First-principles data

[DFT-r2SCAN] LaMg4Ag2 (P42/mnm): ε_2^inter(0.5 eV) = 96, ε_2^inter(0.75 eV) = 67, ε_2^inter(1 eV) = 44, ε_2^inter(1.25 eV) = 32, ε_2^inter(1.5 eV) = 28, ε_2^inter(2 eV) = 19